compound & symmetry & method & minimum plasma energy over polarizations [eV] & second-largest principal plasma energy ħω_p as a fraction of the largest & solar-weighted absorptance of a planar surface [%] & visible light transmission (VLT) at 10 nm film thickness [%] & −ε′/ε″ (633 nm) & reflectivity at 633 nm [%] \\
\hline
monoclinic Ca3Sc4O8 & C2/m & r2SCAN & 0.59 & 0.77 & 56 & 93 & 0.68 & 36 \\